formula	symmetry	theory	result
hexagonal close-packed Tc	-	PBEsol, at 300 K with vibrations, on the crystal relaxed again in that	cell volume (2 atoms) 28.22 Å³; volume per atom 14.11 Å³
cubic HfPdNiGa	F-43m	r²SCAN	volume of the unit cell (Z = 4) 239.5 Å³
α-SrSi2	-	r²SCAN	unit cell volume 279.6 Å³; number of atoms in the cell 12
ZrN	P63/mmc	PBEsol	unit-cell volume 47.14 Å³; number of formula units Z 2; volume per atom 11.79 Å³
tetragonal CsAu2P	I4_1/amd	r²SCAN	unit cell volume (Z = 4) 579.2 Å³
AlB2-type HfB2	P6/mmm	r²SCAN	unit cell volume 29.57 Å³; number of formula units Z 1; volume per atom 9.858 Å³
orthorhombic Mg5Pt6Ge	Cmmm	r²SCAN	volume of the unit cell 368.4 Å³; number of atoms in the cell 24
monoclinic Cu2HfTe3	C2/m	SevenNet-0 (machine-learned potential)	unit-cell volume (24 atoms) 611.5 Å³; volume per atom 25.48 Å³
CdZnSeTe	P3m1	MACE-MPA-0 (machine-learned potential)	volume of the unit cell 119.6 Å³; number of atoms in the cell 4; volume per atom 29.89 Å³
tetragonal CsAgF5	P4/nmm	r2SCAN+rVV10	conventional cell volume 254.9 Å³; number of formula units Z 2
tetragonal LiRuAs	P4/nmm	PBE	unit-cell volume 99.72 Å³; number of formula units Z 2
HfSnO4	P21/m	PBE	cell volume 142.4 Å³; number of formula units Z 2
Mg4TeSe3	P63mc	r2SCANh	cell volume V (16 atoms) 447.0 Å³; volume per atom 27.94 Å³
SrNbF6	Fm-3m	PBEsol	cell volume V 668.3 Å³; number of atoms in the cell 32
orthorhombic SrZrSe3	Pnma	r²SCAN	volume of the unit cell (20 atoms) 525.4 Å³
orthorhombic B3N2P	C222	PBEsol	volume of the conventional unit cell (24 atoms) 184.0 Å³; volume per atom 7.665 Å³